Calculations on TmSc(BO3)2 [R-3] (temperature: 300) with Boltzmann equation in the hybrid HSE06 yield a mean lattice thermal conductivity at 300 K by the Boltzmann equation in HSE06 of 9.12 W/(m K), a lattice thermal conductivity in its worst direction at 300 K by the Boltzmann equation in HSE06 of 8.02 W/(m K), a ratio of the best direction's lattice thermal conductivity to the worst's at 300 K by the Boltzmann equation in HSE06 of 1.21, a mean width of the phonons, as a share of their frequency, at 300 K by the Boltzmann equation in HSE06 of 1.57 % and a share of the lattice thermal conductivity that is tunnelling between modes at 300 K by the Boltzmann equation in HSE06 of 3.31 %.

Calculations on Cd3ZnTe4 [I-42m] (temperature: 300) with Boltzmann equation in the hybrid HSE06 yield a mean lattice thermal conductivity at 300 K by the Boltzmann equation in HSE06 of 5.27 W/(m K), a lattice thermal conductivity in its worst direction at 300 K by the Boltzmann equation in HSE06 of 4.99 W/(m K), a ratio of the best direction's lattice thermal conductivity to the worst's at 300 K by the Boltzmann equation in HSE06 of 1.08, a mean width of the phonons, as a share of their frequency, at 300 K by the Boltzmann equation in HSE06 of 1.65 % and a share of the lattice thermal conductivity that is tunnelling between modes at 300 K by the Boltzmann equation in HSE06 of 1.93 %.

Calculations on MoO(SO4) [P21/m] (temperature: 300) with Boltzmann equation in the hybrid HSE06 (remark: without scattering by spins) yield a mean lattice thermal conductivity at 300 K by the Boltzmann equation in HSE06 of 2.84 W/(m K), a lattice thermal conductivity in HSE06 at 300 K in the worst direction of 1.63 W/(m K) and a ratio of the lattice thermal conductivity in HSE06 at 300 K in the best direction to that in the worst of 2.5.

Calculations on Ag2MgSiTe4 [I-4] (temperature: 300) with Boltzmann equation in the hybrid HSE06 yield a mean lattice thermal conductivity at 300 K by the Boltzmann equation in HSE06 of 1.12 W/(m K), a lattice thermal conductivity in its worst direction at 300 K by the Boltzmann equation in HSE06 of 1.09 W/(m K), a ratio of the best direction's lattice thermal conductivity to the worst's at 300 K by the Boltzmann equation in HSE06 of 1.09, a mean width of the phonons, as a share of their frequency, in HSE06 at 300 K of 3.8 % and a share of the lattice thermal conductivity that is tunnelling between modes at 300 K by the Boltzmann equation in HSE06 of 7.60 %.

With Boltzmann equation in the hybrid HSE06, we obtain for Ag2HgGeTe4 [I-4] (temperature: 300) a mean lattice thermal conductivity at 300 K by the Boltzmann equation in HSE06 of 0.79 W/(m K), a lattice thermal conductivity in its worst direction at 300 K by the Boltzmann equation in HSE06 of 0.77 W/(m K), a ratio of the best direction's lattice thermal conductivity to the worst's at 300 K by the Boltzmann equation in HSE06 of 1.03, a mean width of the phonons, as a share of their frequency, at 300 K by the Boltzmann equation in HSE06 of 5.82 % and a share of the lattice thermal conductivity that is tunnelling between modes at 300 K by the Boltzmann equation in HSE06 of 10.50 %.

With Boltzmann equation in the hybrid HSE06+D3, we obtain for ZrGeTe4 [Cmc21] (temperature: 300) a mean lattice thermal conductivity at 300 K by the Boltzmann equation in HSE06 of 3.99 W/(m K), a lattice thermal conductivity in its worst direction at 300 K by the Boltzmann equation in HSE06 of 1.76 W/(m K), a ratio of the best direction's lattice thermal conductivity to the worst's at 300 K by the Boltzmann equation in HSE06 of 3.98, a mean width of the phonons, as a share of their frequency, at 300 K by the Boltzmann equation in HSE06 of 1.10 % and a share of the lattice thermal conductivity that is tunnelling between modes at 300 K by the Boltzmann equation in HSE06 of 2.00 %.

With Boltzmann equation in the hybrid HSE06, we obtain for 2H delafossite copper aluminum oxide (temperature: 300) a mean lattice thermal conductivity at 300 K by the Boltzmann equation in HSE06 of 61.28 W/(m K), a lattice thermal conductivity in its worst direction at 300 K by the Boltzmann equation in HSE06 of 51.44 W/(m K), a ratio of the best direction's lattice thermal conductivity to the worst's at 300 K by the Boltzmann equation in HSE06 of 1.57, a mean width of the phonons, as a share of their frequency, at 300 K by the Boltzmann equation in HSE06 of 0.76 % and a share of the lattice thermal conductivity that is tunnelling between modes at 300 K by the Boltzmann equation in HSE06 of 0.40 %. As measured, CuAlO2 (delafossite, R-3m) has a thermal conductivity of 3.5 W/(m K) (298 K).

With Boltzmann equation in the hybrid HSE06, we obtain for MgAlPS [P3m1] (temperature: 300) a mean lattice thermal conductivity at 300 K by the Boltzmann equation in HSE06 of 40.19 W/(m K), a lattice thermal conductivity in HSE06 at 300 K in the worst direction of 31.0 W/(m K), a ratio of the best direction's lattice thermal conductivity to the worst's at 300 K by the Boltzmann equation in HSE06 of 1.46, a mean width of the phonons, as a share of their frequency, at 300 K by the Boltzmann equation in HSE06 of 0.50 % and a share of the lattice thermal conductivity that is tunnelling between modes at 300 K by the Boltzmann equation in HSE06 of 0.14 %.